First-principles data

Compound, Symmetry, System, Functional, Remark, Result, experiment
rhombohedral PtLa8Se4S3, R-3m, -, r²SCAN+rVV10, -, E_form -2.2 eV atom⁻¹, -
monoclinic InY5, Cm, -, DFT (r2SCAN), -, net spin moment 0.0 μ_B/atom, -
Chevrel-phase Mo6DySe8, -, -, DFT (r2SCAN), -, stiffness coefficient c11 111 GPa; stiffness coefficient c12 48.6 GPa; stiffness coefficient c13 57.7 GPa; stiffness coefficient c33 211 GPa; stiffness coefficient c44 46.9 GPa; stiffness coefficient c14 12.4 GPa, -
orthorhombic Co4Ba2Si5, Cmcm, -, DFT (r2SCAN), -, electric field gradient (EFG) Vzz at barium nuclei 19.9 ×10²¹ V/m²; asymmetry parameter η of the Ba EFG tensor 0.17; Ba NQCC (absolute value) 114 MHz; max. NQR freq. (Ba) 57.2 MHz, -
9R polytype of IrBaO3, R-3m, -, DFT (r2SCAN), "metallic, and in good metals electrons carry most of the heat", bulk-to-shear modulus ratio 2.91; longitudinal sound velocity 4.42 km/s; transverse speed of sound 2.15 km/s; average sound velocity 2.41 km/s; Debye characteristic temperature 298 K; minimum lattice contribution to the thermal conductivity 0.83 W m⁻¹ K⁻¹, "IrBaO3 (3C): Debye temperature = 335 K (calorimetric, low-temperature specific heat)"
GeS, P3m1, at 300 K, r²SCAN+rVV10, -, median heat-carrier MFP 27 nm; v_median of heat-carrying phonons 2.4 km/s; median lifetime of heat-carrying phonons 10 ps, -
rhombohedral IrBa4O6(11-20) surface, R-3c, 2 Ba termination above 2 O, DFT (r2SCAN), -, direction-averaged surface stress (tensile positive) 0.9 N/m, -
LiTiRhGe, F-43m, -, hybrid DFT (HSE06), -, mean atomic volume 13 Å3/atom, -
tetragonal MgSrGe, P4/nmm, -, DFT (r2SCAN), -, net spin moment 0.0 μ_B/atom, -
tetragonal Al4RuSc5(001) surface, P4/mmm, Sc termination above Ru, DFT (r2SCAN), -, electron work function 3.0 eV, -
Ni50B30W20 metallic glass, -, -, DFT (r2SCAN), a learned potential made the glass, Kubo-Greenwood resistivity at 300 K 167 μΩ cm, -
rhombohedral RbNF6, R-3, -, DFT (r2SCAN), -, asymmetry parameter η of the F EFG tensor 0.03, -
orthorhombic Cu2Ca2O5, Pna2_1, -, DFT (r2SCAN), -, Cu 3d orbital occupancy per atom 9.0; occupied Cu 3d band center relative to the valence band maximum -2.86 eV; O 2p orbital occupancy per atom 5.1; occupied O 2p band center relative to the valence band maximum -2.17 eV, -
monoclinic PtNb2Se4S2, C2/m, -, r²SCAN+rVV10, -, electric field gradient (EFG) Vzz at niobium nuclei 4.55 ×10²¹ V/m²; asymmetry parameter η of the Nb EFG tensor 0.64; Nb NQCC (absolute value) 35.2 MHz; max. NQR freq. (Nb) 5.67 MHz; electric field gradient (EFG) Vzz at sulfur nuclei 6.66 ×10²¹ V/m²; asymmetry parameter η of the S EFG tensor 0.06, -
monoclinic As2SSe2, C2/m, -, rVV10, -, E_form -0.1 eV atom⁻¹, -
Ca2ZrTiO6, C2/m, -, DFT-PBEsol, -, B0 175 GPa, -
monoclinic Ti3O5, C2/m, -, r²SCAN+U, -, me*[010] 1.4 mₑ; electron m* at 29° relative to the a–b plane normal 2.8 mₑ; electron mass 29° off the a-axis 12 mₑ, -
monoclinic Cu2Pd2As, C2/c, -, DFT (r2SCAN), -, unscreened Drude plasma energy 4.50 eV; smallest eigenvalue of the unscreened plasma frequency tensor 3.67 eV; lowest plasmon energy ħω_pl 14.66 eV; −Re(ε)/Im(ε) at a wavelength of 633 nm 0.22; solar absorptivity of the opaque material 38 %; visible light transmission (VLT) through a 10 nm film 26 %, -
tetragonal Pt5Ni3(100) surface, P4/mmm, half a layer of Ni2Pt2 termination above NiPt3, DFT (r2SCAN), -, electron work function 5.1 eV, -
cubic Fe2LiSi, Fm-3m, -, PBEsol+SOC, -, density of states within about 0.2 eV of the Fermi energy 1.246 states/eV per atom; maximum spin magnetic moment on a single atom 1.206 μ_B; largest orbital moment magnitude on any atom 0.063 μ_B, -
MnIrO3, R-3, -, MACE-MPA-0 (machine-learned potential), not the ground state, frequency of the lowest Γ-point optical mode (negative values denote imaginary frequencies) 120.8 1/cm, -
delafossite CuYO2, R-3m, "biaxially strained by +2% in the (11-20) plane, cell otherwise fixed", DD-RSH-CAM+SOC, -, calculated band gap Eg 4.9 eV, unstrained CuYO2 (phase not stated): optical gap = 3.5 eV
monoclinic Ta2O5, C2/m, "biaxial ε∥ = +2%, (100) plane", HSE06+BSE, -, Eb^exc of the direct-exciton ground state 0.719 eV; first bright exciton energy EX 3.579 eV; 589 nm refractive index with excitonic contributions included 2.164, unstrained Ta2O5 (phase not stated): refractive index = 2.27 (at 488 nm)
cubic Hf3SiO8, P-43m, "neutral V_O defect (4-fold site), 48-atom simulation cell, with respect to the elemental phases", DFT-PBEsol, -, ΔEf 6.0 eV, -